## gamma′-trinickel aluminide
r2SCAN results
density: 7.69 g/cm³
energy above competing phases: -34 meV/atom
cohesive energy: 4.81 eV/atom
states at Fermi level: 0.51 per eV per atom
experimental value: density = 7.5 g/cm³, cohesive energy = 4.62 eV per atom (L1_2)

## Ru5Al4Si (P4/mmm)
r2SCAN results
interband ε2 (0.5 eV): 22
interband ε2 (0.75 eV): 6.3
interband ε2 (1 eV): 3.3
interband ε2 (1.25 eV): 2.3
interband ε2 (1.5 eV): 1.6
interband ε2 (2 eV): 3.1

## MgTi$_{2}$Ni$_{3}$ intermetallic (P4/mmm)
r2SCAN results
resistivity times mean free path along worst axis: 11.6 ×10⁻¹⁶ Ω m²

## La$_{2}$Be$_{2}$O$_{5}$ (lanthanum beryllate) (C2/c)
r2SCAN+U ΔSCF, scaled to measurement results
estimated energy of Ce³⁺'s lowest 4f-5d absorption: 3.59 eV

## ordered AuInS$_{1.5}$Se$_{0.5}$ (C2)
PBEsol results
volume: 23.8 Å³ per atom

## Cs$_{2}$Au$_{2}$Tl intermetallic (C2/c)
r2SCAN results
electrons per atom (filled shells, Cs 5p): 5.9
band centre from the Fermi level (filled shells, Cs 5p): -10.26 eV
electrons per atom (filled shells, Au 5d): 9.8
band centre from the Fermi level (filled shells, Au 5d): -4.09 eV
electrons per atom (filled shells, Tl 6s): 1.8
band centre from the Fermi level (filled shells, Tl 6s): -6.43 eV

## C16H14OS (Pc)
r2SCAN+rVV10 results
elastic constant (C46): -3.7 GPa

## PdZn$_{3}$ intermetallic (Pmmn)
r2SCAN results
formation energy: -0.36 eV per atom

## Pd$_{6}$CoAl$_{2}$ intermetallic (Fmmm)
PBEsol+SOC results
magnetic moment: 0.25 μB per atom

## Hf3PtS3Se5 (P3m1), +2% biaxial strain in the (0001) plane, other dimensions held
rVV10 results
lowest optical phonon at the zone centre (negative if imaginary): 14.67 cm⁻¹

## NaCaNi intermetallic (P-3m1)
r2SCAN results
interband ε2 (0.5 eV): 34
interband ε2 (0.75 eV): 21
interband ε2 (1 eV): 13
interband ε2 (1.25 eV): 8.8
interband ε2 (1.5 eV): 7.8
interband ε2 (2 eV): 5.9

## zirconia(110) (Fm-3m) with an yttrium borate (100) (Cmcm) overlayer
r2SCAN+rVV10 results
work of separation: 1.73 J/m²
shortest distance across: 2.23 Å
interface dipole: -0.425 eV

## sodium tin oxide (Na$_{4}$SnO$_{3}$) (Cc)
r2SCAN results
elastic constant (C46): -0.3 GPa

## barium titanium oxide (Ba$_{3}$Ti$_{2}$O$_{6}$) (I4/mmm)
r2SCAN results
magnetic moment: 0.00 μB per atom

## Pr$_{3}$Zn$_{11}$ intermetallic (Immm)
r2SCAN results
plasma energy: 3.3 eV
root mean square Fermi speed: 0.44 ×10⁶ m/s
coupling weighted logarithmic mean phonon energy: 9.5 meV
coupling weighted root mean square phonon energy: 12 meV
lambda times mean square phonon energy: 87 meV²
phonon energy below which half of lambda lies: 10 meV

## CaCe3P4 (Cmmm)
r2SCAN results
states at the Fermi level: 1.50 per eV per atom